DFT results

At the PBEsol level, Ba2ZnO2BrCl (Cm) shows a volume of 23.3 Å³ per atom. At the r2SCAN level, Zn2CdO3 (Cmc2_1) shows a volume of 13.1 Å³ per atom. At the r2SCAN level, ordered Sn0.5Ge0.25Si0.25 (R-3m) shows a volume of 28.0 Å³ per atom. At the r2SCAN level, Am2O2Cl (P-3m1) shows a volume of 19.5 Å³ per atom. According to r2SCAN, Pd5GaBi (P4/mmm) has a volume of 17.1 Å³ per atom. At the MACE-MPA-0+D3(BJ) (machine-learned potential) level, C12H10Br2CdN2O4 (P-1) (remark: doubtful: it relaxed to a cell whose proportions differ from the given one's by over 8%) shows a volume of 11.9 Å³ per atom. According to r2SCAN, LiPr2FeO6 (P2_1/c) has a volume of 11.1 Å³ per atom. At the r2SCAN level, Gd2Os (Pnma) shows a volume of 24.3 Å³ per atom.